Calculated properties

CaLa2InN in P4/mmm by HSE06 => unit cell volume (5 atoms) 130.7 Å³, volume per atom 26.15 Å³
rock salt SnAs in Fm-3m, cubic by PBE => unit cell volume (Z = 4) 195.8 Å³
Zr3Ag in Pm-3m, cubic by revPBE => unit cell volume 86.87 Å³, number of atoms in the cell 4, volume per atom 21.72 Å³
W2IrRu in P4/mmm by BEEF-vdW => conventional cell volume (Z = 1) 60.70 Å³, volume per atom 15.18 Å³
TaS2 in R-3m by HSE06+D3(BJ) => unit cell volume (hexagonal axes) 165.9 Å³, number of atoms in the cell 9
Gd2FeC4 in Ibam by PBE+U => cell volume V 376.6 Å³, number of formula units Z 4
ZrSi2CGe2 in Imm2 by SevenNet-l3i5 (machine-learned potential) => cell volume V (12 atoms) 225.9 Å³
chalcopyrite CuBS2 by vdW-DF2 => unit cell volume 245.4 Å³, number of atoms in the cell 16
Sr4Cu2O7 in C2/m by r2SCAN+U => unit cell volume (52 atoms) 753.0 Å³
MnTe in P6_3/mmc, hexagonal by SevenNet-0 (machine-learned potential) => unit cell volume (8 atoms) 189.7 Å³, volume per atom 23.71 Å³
Mg2In in P-62m, hexagonal by r²SCAN => volume of the unit cell (Z = 3) 204.3 Å³, volume per atom 22.71 Å³
Co2Se3 in P2_1/m, monoclinic by MACE-MPA-0 (machine-learned potential) => unit cell volume 176.4 Å³, number of formula units Z 2
Bi2O2S in R-3m by optB88-vdW => cell volume (hexagonal axes, Z = 3) 296.1 Å³, volume per atom 19.74 Å³
NbTi2Mo3 in Amm2, orthorhombic by r²SCAN => cell volume (Z = 2) 193.8 Å³
NbZr2TiO8 in C2/m, monoclinic by PBEsol => unit cell volume 285.8 Å³, number of atoms in the cell 24
NiAlSb in F-43m by PBEsol => volume of the conventional unit cell 205.7 Å³, number of formula units Z 4